DFT results

formula  space group  method  remark  ratio of bulk to shear moduli (K/G)  P-wave velocity V<sub>P</sub> [km s⁻¹]  transverse sound velocity [km s⁻¹]  Debye velocity [km s⁻¹]  Θ<sub>D</sub> [K]  lower limit of lattice thermal conductivity [W/(m K)]
NaBiCr<sub>2</sub>O<sub>8</sub>  I-4m2, No. 119  r²SCAN  -  2.93  4.93  2.39  2.68  333  0.94
Sc2HfZr3N6  C2/m  r²SCAN  metallic, and in good metals electrons carry most of the heat  1.42  8.09  4.88  5.39  707  1.9